Calculated properties

zinc-blende GeSi (space group No. 216), Ge(i), in the growth that favours it most by r²SCAN with HSE06 band edges => formation energy (charge +2, Fermi level at VBM) 3.01 eV, formation energy (charge +1, Fermi level at VBM) 3.56 eV, formation energy (charge 0, Fermi level at VBM) 3.83 eV, formation energy (charge -1, Fermi level at VBM) 5.20 eV, formation energy (charge -2, Fermi level at VBM) 6.63 eV
Sn2SeS (space group No. 166) by r²SCAN+rVV10 => partial DOS of Sn 5s states at EF per eV and Sn atom 0.004, partial DOS of Sn 5p states at EF per eV and Sn atom 0.016, partial DOS of Se 4p states at EF per eV and Se atom 0.006, partial DOS of S 3p states at EF per eV and S atom 0.006
SrAu2Si2 (space group No. 129) by r2SCAN => reflectivity (450 nm) 48 %, reflectivity (550 nm) 50 %, reflectivity (633 nm) 55 %, reflectivity (650 nm) 57 %
orthorhombic GdAlO3 by PBEsol => highest spin moment of any atom 6.864 μB [measured: ordered moment 6.1 μB (for Gd, below 0.83 of the Néel temperature, neutron diffraction)]
NiAu4Zn2 (space group No. 139) by r2SCAN => formation energy per atom -0.14 eV atom⁻¹
FeB (space group P-6m2), +0.75% uniaxial strain along [1-100] by r2SCAN => cell length a 2.646 Å, c 2.669 Å, ρ 6.874 g/cc, average nearest-neighbor distance 2.024 Å, shortest center-to-vertex distance in the B coordination polyhedron 2.024 Å, maximum distance from B to its first-shell neighbors 2.028 Å [measured: unstrained FeB (orthorhombic, Pnma): density 6.7 g/cm³]
Sn0.636Zr0.364Se2 (space group No. 164), random solid solution by r²SCAN+rVV10 => average Sn–Se nearest-neighbor distance 2.71 Å, average Zr–Se nearest-neighbor distance 2.71 Å
hexagonal Ru (0001)/cubic CaF2 (111) by r²SCAN+rVV10 => minimum atom–atom distance between film and substrate 2.26 Å, interfacial dipole 1.40 eV
C2N2O6S2 (space group No. 15) by r²SCAN+D3(BJ) (remark: doubtful) => directional harmonic mean hole mass ⟨1/mh*⟩⁻¹ 6.761 m_e
C2H2KN9 (space group No. 14) by r²SCAN+rVV10 shifted to the HSE06 gap => energy at which direct absorption first reaches 1 per micrometre 4.90 eV, computed absorption onset energy minus bandgap 0.03 eV, energy at which direct absorption first reaches 10 per micrometre 4.90 eV, direct absorption coefficient at 589 nm 0.00 per μm, ideal solar cell efficiency for a 0.5 μm thick absorber with direct absorption only 0.0 %
WNi3Pd2 (space group No. 65) by r2SCAN => mean Bader effective charge QB of W 0.98 e, mean Bader effective charge QB of Ni -0.04 e, mean Bader effective charge QB of Pd -0.43 e
BaMg2Sb2 (space group No. 164) by r²SCAN+SOC (remark: The undoped crystal's own electrons and holes change the coefficient by 10 μV/K or more up to 10¹⁸ per cm³ at 900 K, and the second set's often at heavier doping and lower temperature too. Those values hang on the gap, and on giving electrons and holes the same relaxation time. r2SCAN usually makes a gap too narrow. HSE06 gives these bands a gap of 1.14 eV) => intrinsic thermopower at 600 K -136 μV K⁻¹, intrinsic thermopower at 900 K -116 μV K⁻¹
Ag2OsBr6 (space group No. 148) by r²SCAN+rVV10 => atomic volume 26.2 Å³ per atom
C10H8N2O (space group P-1) by r²SCAN+rVV10 shifted to the HSE06 gap => computed absorption onset energy minus bandgap 0.06 eV, energy at which direct absorption first reaches 10 per micrometre 3.51 eV, direct absorption coefficient at 589 nm 0.00 per μm, ideal solar cell efficiency for a 0.5 μm thick absorber with direct absorption only 2.4 %
NaMgAsO4 (space group No. 82) by r2SCAN => cell length a 5.240 Å, c 7.698 Å, ρ 2.926 g/cc, average nearest-neighbor distance 1.825 Å
hcp Sc (space group P63/mmc) by PBEsol => cell length a 3.277 Å, c 5.082 Å [measured: a = 3.31, c = 5.27 Å (293 K)]
orthorhombic Bi2SiO5 (space group No. 36) by DD-r²SCANH with spin-orbit coupling => computed energy band gap 4.44 eV
WNi2Pd5 (space group No. 55) by r2SCAN => shortest Ni–Pd bond length 2.59 Å, shortest W–Ni bond length 2.63 Å, shortest W–Pd bond length 2.64 Å
CaS2O6 (space group No. 146), two-dimensional structure, 1 layer by HSE06+D3 => cleavage energy 0.11 J m-2
Ni7Si8 (space group No. 10) by r2SCAN => K0 181 GPa
La3NiAl2O9 (space group No. 150) by r²SCAN+U => K0 190 GPa
Zr4O5N2 (space group P1) by r2SCAN => energy above the convex hull 16 meV per atom, cohesive energy 7.35 eV atom⁻¹, ρ 5.97 g/cc
Cs3KCd2Sn2 (space group No. 6) by r2SCAN => r2SCAN band gap without spin-orbit coupling 0.52 eV
CsRbMnCl4 (space group P21/m) by HSE06 => largest magnitude of the magnetisation integrated over one Mn-centred atomic sphere 4.29 μB